Calculated properties

crystal	space group	theory	remark	result
monoclinic CrO(SeO₄)	#15	r2SCAN+rVV10	-	magnetic moment 2.00 μB per formula unit
tetragonal SmCu₂Ge₂	#139	r²SCAN	4f moments left out	total magnetic moment 0.00 μB/formula unit
tetragonal Ti₂BeAl	#123	r²SCAN	-	total spin moment per formula unit 1.74 μB
Eu3OsO7	Cmcm	r²SCAN	-	total magnetic moment 18.00 μB per formula unit
triclinic C₁₄H₁₆Cu₂N₈S₄	#2	LDA	other calculations of this phase find no net moment	total magnetic moment per formula unit 2.00 μB
orthorhombic Tm₂Zr₅Nb	#38	r²SCAN	4f moments left out	total spin moment 0.00 μB/formula unit
VSnS4	C2/m	r2SCAN+D3(BJ)	another spin order may be lower	total magnetic moment 0.92 μB per formula unit
tetragonal Co₂Ti₁₀N₅TeI₂	#115	r²SCAN	the magnetic order is undecided	total magnetic moment 1.16 μB per formula unit
orthorhombic PdSiO₂F₂	#63	r2SCAN+rVV10	-	total spin moment 0.00 μB/formula unit
BaLa2FeS5	I4/mcm	r²SCAN	-	total spin moment 0.00 μB/formula unit
hexagonal Lu₂CBi	#194	r2SCAN+rVV10	-	net magnetisation per formula unit 0.00 μB
orthorhombic Hg₂GeTe₄	#31	r2SCAN+rVV10	-	magnetic moment per formula unit 0.00 μB
TaRuFe2	P4/mmm	revTPSS	another spin order may be lower	magnetic moment 2.81 μB per formula unit
tetragonal MoCo₃Ni₁₂	#123	r²SCAN	-	net magnetic moment 0.00 μB per formula unit
triclinic CsNp₃O₉	#2	r2SCAN+U	-	magnetic moment per formula unit 0.00 μB
orthorhombic RbBiZnTe₃	#63	HSE06	-	total magnetic moment 0.00 μB/formula unit
orthorhombic BaPbTi₂O₆	#38	HSE06	-	net moment 0.00 μB/formula unit
ErS	Fm-3m	r²SCAN	not the ground state	total spin moment 2.43 μB/formula unit
tetragonal Fe₄CoNi₃	#123	HSE06	-	magnetic moment 16.31 μB per formula unit
tetragonal FeZn₃Te₄	#111	LDA	-	net magnetic moment 0.00 μB per formula unit
filled skutterudite CaFe₄Sb₁₂	-	HSE06+D3	in its own antiferromagnetic order	magnetic moment 0.00 μB per formula unit
Mg3WO6	R-3	r²SCAN	-	magnetic moment 0.00 μB/formula unit
Th2Pd2In	P4/mbm	r²SCAN	-	net moment 0.00 μB/formula unit
tetragonal AgNi₂VS₄	#111	HSE06	other calculations of this phase find no net moment	magnetic moment 2.0 μB/formula unit